Computed values

Y3GaS6 (Cmc2_1) was studied in r²SCAN, where its hole–LO-phonon Fröhlich coupling α_h equals 1.56, its E_b (hole polaron) equals 62 meV, its polaronic hole mass equals 1.0 m0 and its effective longitudinal optical phonon frequency equals 39 meV.
Within r²SCAN, Ba2CrO5 (C2/m) is found to have a hole–LO-phonon Fröhlich coupling α_h of 7.56 and an effective longitudinal optical phonon frequency of 33 meV.